Calculated properties

Q: What does PBEsol+DMFT give for rhombohedral MgTi2TaO6 (R3) (-0.8% biaxial strain in the (0001) plane)?
A: The γ_el is 19.83 mJ/(mol K²).

Task: estimate the PBEsol+DMFT result for hexagonal chromium(III) phosphide (CrP) (P6_3/mmc).
Answer: γ_el 4.562 mJ/(mol K²)